Computed values

Calculations on In substituting for Si at the ZrSi2(010)/Si(001) interface (2D concentration of 1.69×10¹⁴ atoms per cm²) with HSE06 (remark: the contact is strongly strained; an idealized interface; the same calculation in r2SCAN failed its lab check) yield an energy relative to the main interface site (in place of Si, in the interior of Si) of 1.09 eV, an energy relative to the main interface site (in place of Si, in the third atomic layer of Si) of 0.58 eV, an energy relative to the main interface site (in place of Si, in the second atomic layer of ZrSi2) of 0.00 eV and an energy relative to the main interface site (in place of Si, in the interior of ZrSi2) of -0.33 eV.
With r²SCAN, we obtain for C substituting for Ge at the NiGe(010)/Ge(001) interface (2D concentration of 1.55×10¹⁴ atoms per cm²) (remark: an idealized interface; this method failed its lab check) an energy relative to the main interface site (in place of Ge, in the interior of Ge) of 0.82 eV, an energy relative to the main interface site (in place of Ge, in the seventh atomic layer of Ge) of 0.81 eV, an energy relative to the main interface site (in place of Ge, in the third atomic layer of Ge) of 0.69 eV, an energy relative to the main interface site (in place of Ge, in the first atomic layer of Ge) of 0.84 eV, an energy relative to the main interface site (as an interstitial, in the interface) of -0.05 eV and an energy relative to the main interface site (in place of Ge, in the first atomic layer of NiGe) of 0.00 eV.